According to r²SCAN+D3, NaBaAsSe3 [No. 147] has a magnetic moment of 0.00 μB per formula unit.
According to r²SCAN+rVV10, HfO(C2O4) [No. 62] has a magnetic moment of 0.00 μB per formula unit.
According to r²SCAN+rVV10, NaGeN [P63mc] has a magnetic moment of 0.00 μB per formula unit.
At the B3LYP level, AuCu3-type YPd3 shows a magnetic moment of 0.00 μB per formula unit.
At the PBE+U level, TlV3O2F6 [No. 14] (remark: another spin order may be lower) shows a magnetic moment of 6.0 μB per formula unit.
According to r2SCAN meta-GGA, MoAl2 [Fddd] has a magnetic moment of 0.00 μB per formula unit.
According to DFT (PBEsol), Sc2Fe2Zn [Immm] (remark: another spin order may be lower) has a magnetic moment of 1.37 μB per formula unit.
According to r2SCAN meta-GGA, BaCdSb2 [No. 139] has a magnetic moment of 0.00 μB per formula unit.
According to HSE06 hybrid DFT, Mn2VF6 [No. 162] has a magnetic moment of 7.00 μB per formula unit.
According to r²SCAN+rVV10, PdSb2 [Pa-3] has a magnetic moment of 0.00 μB per formula unit.
At the DFT-LDA level, Ti4CoCu8Al3 [No. 123] (remark: another spin order may be lower) shows a magnetic moment of 1.23 μB per formula unit.
According to r²SCAN+rVV10, K2HfAs2 [No. 72] has a magnetic moment of 0.00 μB per formula unit.